Calculated properties

## LiInGeSe4 (I-4)
hybrid DFT (HSE06) results
calculated energy gap: 2.57 eV

## ThOS (001) (P4/nmm) covered by YSi2 (10-10) (P6/mmm)
r2SCAN+rVV10 with HSE06 band edges results
remark: this method failed a lab check: a barrier's change between two metals on one substrate
Schottky barrier to the conduction band: -0.0300 eV
Schottky barrier to the valence band: 1.88 eV

## 2H-ZnSe, light: 520, lifetime: 1, gap: G0W0, bands: semilocal
a photovoltaic cell's simulation (drift-diffusion, with G0W0's gap and AMSET on r2SCAN's bands) results
power conversion efficiency under 520 nm laser illumination: 0.00 %

## Co2Ga3 (P-3m1, No. 164)
DFT (PBEsol) results
N(E) within ~0.2 eV of EF: 0.835 states/eV per atom

## Ta2WMo8 (C2/m, No. 12)
DFT (r2SCAN) results
N(EF): 0.46 per eV per atom

## Y5Ru2Pt (I4/mcm)
DFT (r2SCAN) results
local magnetic moment on Ru: 0.07 μB

## Mg14SnSb (P-6m2, No. 187)
DFT (r2SCAN) results
real part of the dielectric function at 633 nm: -32
imaginary part of the relative permittivity at 633 nm: 23

## Zr4PtGa3 (Pmm2, No. 25)
DFT (r2SCAN) results
real part of the dielectric function at 633 nm: -1.2
imaginary part of the relative permittivity at 633 nm: 17